monoclinic BaCo₂GeO₆ (space group C2/c, no. 15); r2SCAN+U; net magnetic moment 0.00 μB/atom
rhombohedral HfGeO₃ (space group R3̄, no. 148); HSE06+D3; net magnetic moment 0.00 μB/atom
monoclinic CeUBr₂Cl₄ (space group Pm, no. 6); r2SCAN+U; net magnetic moment 0.00 μB/atom
Tl3In3VBr8 (space group R-3m); r2SCAN+U+rVV10; net magnetic moment 0.00 μB/atom